At the DFT (r2SCAN) level, the Y-Pt-Sn compound Y2PtSn [P2_1/m] shows a volume of 25 Å^3/atom.